Calculated properties

r2SCAN gives Na$_2$Cu$_2$NpS$_4$ [C2/m] a nearest neighbours (Cu–S) of 2.31 Å, a nearest neighbours (Np–S) of 2.70 Å and a nearest neighbours (Na–S) of 2.90 Å.
r2SCAN predicts that Fr$_2$TlCuF$_6$ [Fm$\bar{3}$m] has a computed least direct gap of 1.02 eV and a computed band gap with spin-orbit coupling of 0.99 eV.